Crystal; Symmetry; Method; Conventional cell volume [Å³]; Number of atoms in the cell; Volume per atom [Å³]
C₈H₃₄Al₂N₆O₁₆P₄; No. 2; r2SCAN+rVV10; 598.5; 70; 8.550